Q: What does r2SCAN with spin–orbit coupling give for conduction electrons in Zn2SiO5 (Imm2)?
A: The highest power factor over relaxation time (300 K) is 3.0 ×10¹⁰ W/(m K² s), the highest power factor over relaxation time (600 K) is 8.1 ×10¹⁰ W/(m K² s) and the highest power factor over relaxation time (900 K) is 14 ×10¹⁰ W/(m K² s).

Task: estimate the r2SCAN+U result for NiIn2GeO6 (Pna21).
Answer: net magnetic moment 0.0 μB per atom